DFT results

Within PBEsol+DMFT, RbCo2Se2 (I4/mmm) (fixed CsCo2Se2 cell) is found to have an electronic heat capacity coefficient γ of 36.030 mJ/(mol K²).
Within r2SCAN, bilayer strontium ruthenate (Sr3Ru2O7) (Ccce) is found to have a vibrational entropy (50 K) of 20 J/(mol K), a vibrational entropy (100 K) of 77 J/(mol K), a vibrational entropy (200 K) of 192 J/(mol K), a vibrational entropy (298 K) of 283 J/(mol K), a vibrational entropy (600 K) of 472 J/(mol K) and a vibrational entropy (1000 K) of 619 J/(mol K).
Within r2SCAN, Ca3Cu2Si4 (C2/m) is found to have an energy above hull of 5 meV/atom, a cohesive energy of 4.15 eV/atom, a states at Fermi level of 0.36 per eV per atom, an unenhanced Sommerfeld coefficient of 7.56 mJ/(mol K²) and a density of 3.29 g/cm³.
AuSn alloyed with Ag at 5 of 10 Au positions and Bi at 2 of 10 Sn positions was studied in r2SCAN, where its volume change on forming from the elements equals 1.36 %, its heat of formation equals -0.0803 eV/atom and its energy above competing phases equals 0.035 eV/atom.
Co3NiSe7S (Cm) was studied in PBEsol+DMFT, where its electronic heat capacity coefficient γ equals 18.44 mJ/(mol K²).
Within PBEsol+DMFT, an isolated sheet of Nb7S12 (C2/m) (2-layer-thick film) is found to have an electronic heat capacity coefficient γ of 55.82 mJ/(mol K²).
Sr2Ni2GaGe (P4mm) was studied in PBEsol+DMFT, where its electronic heat capacity coefficient γ equals 12.414 mJ/(mol K²).
Within r2SCAN, Sc2RuSi2 (C2/m) is found to have an energy above hull of 2 meV/atom, a cohesive energy of 5.67 eV/atom, a states at Fermi level of 0.55 per eV per atom, an unenhanced Sommerfeld coefficient of 6.55 mJ/(mol K²) and a density of 4.79 g/cm³.